| Compound | Space group | Method | Volume of the unit cell [Å³] | Number of atoms in the cell |
|---|---|---|---|---|
| NaCuSe | P4/nmm, #129 | r2SCANh | 112.1 | 6 |